Computed values

## VSn2MoO8 (Imm2)
LDA results
cell volume V (Z = 2): 270.5 Å³

## rhombohedral CsLi₂AsBr₆ (R3̄, #148)
r²SCAN+SOC results
cell volume V (hexagonal axes): 1035 Å³
number of atoms in the cell: 30

## Pb4Cd3Te3Se4 (Cm)
SevenNet-l3i5 (machine-learned potential) results
cell volume V: 833.6 Å³
number of formula units Z: 2

## LiNbI<sub>2</sub>Br<sub>4</sub> (P1)
HSEsol results
cell volume V: 257.6 Å³
number of atoms in the cell: 8

## Cd<sub>2</sub>ZnSTe<sub>2</sub> (Imm2)
PBEsol results
cell volume V (Z = 2): 343.4 Å³

## FeVSbO<sub>6</sub> (P4<sub>2</sub>nm)
r²SCAN+U results
cell volume V (Z = 2): 191.5 Å³

## γ-InSe (R3m)
PET-OMAD-S+D3(BJ) (machine-learned potential) results
cell volume V (hexagonal axes, 12 atoms): 327.7 Å³
volume per atom: 27.31 Å³

## La<sub>2</sub>GaN<sub>3</sub> (lanthanum gallium nitride) (C2/c)
r2SCAN results
cell volume V (48 atoms): 747.8 Å³

## Zn5S2Te3 (R3m)
Stillinger-Weber (force field) results
cell volume V (hexagonal axes): 750.1 Å³
number of atoms in the cell: 30

## B2 AlRu
PET-OMAD-S (machine-learned potential) results
cell volume V (Z = 1): 26.31 Å³

## NaYOsH<sub>6</sub> (sodium yttrium osmium hydride) (F-43m)
r2SCAN results
cell volume V: 347.0 Å³
number of atoms in the cell: 36

## tetragonal Rb<sub>2</sub>TeBr<sub>6</sub>
r²SCAN+rVV10 results
cell volume V: 613.4 Å³
number of atoms in the cell: 18

## monoclinic cobalt rhodium zirconium telluride (CoRhZrTe₆) (Pm, #6)
r²SCAN+rVV10 results
cell volume V (18 atoms): 468.4 Å³

## MgZnO<sub>2</sub> (magnesium zinc oxide) (I-42d)
PBEsol results
cell volume V: 189.6 Å³
number of formula units Z: 4

## TaSe<sub>2</sub> (tantalum selenide) (P6<sub>3</sub>/mmc)
LDA results
cell volume V (Z = 2): 125.2 Å³

## Zr-Ti-V compound ZrTi<sub>2</sub>V<sub>6</sub> (C2/m)
SevenNet-l3i5 (machine-learned potential) results
cell volume V: 273.3 Å³
number of atoms in the cell: 18

## In<sub>4</sub>GaAs<sub>4</sub>Bi (R3m)
PBEsol results
cell volume V (hexagonal axes): 866.6 Å³
number of formula units Z: 3
volume per atom: 28.89 Å³

## V-W compound VW<sub>7</sub> (P4/mmm)
HSE12 results
cell volume V: 123.6 Å³
number of formula units Z: 1
volume per atom: 15.45 Å³

## monoclinic niobium copper boride (Nb₅CuB₃) (C2/m, #12)
r2SCAN results
cell volume V (Z = 16): 1871 Å³

## Nb-Mo compound Nb<sub>5</sub>Mo (P4/mmm)
MACE-MPA-0 (machine-learned potential) results
cell volume V (Z = 1): 106.5 Å³

## Cs<sub>2</sub>YCuBr<sub>6</sub> (cesium yttrium copper bromide) (Cm)
r2SCAN results
cell volume V (Z = 2): 693.0 Å³

## CuRe<sub>2</sub>O<sub>8</sub> (copper rhenium oxide) (C2/m)
r2SCAN results
cell volume V: 346.3 Å³
number of formula units Z: 2

## W-Mo compound WMo<sub>3</sub> (Fm-3m)
r2SCAN results
cell volume V: 251.2 Å³
number of formula units Z: 4

## La<sub>3</sub>InTe<sub>2</sub> (lanthanum indium telluride) (Immm)
r²SCAN+rVV10 results
cell volume V (Z = 2): 412.2 Å³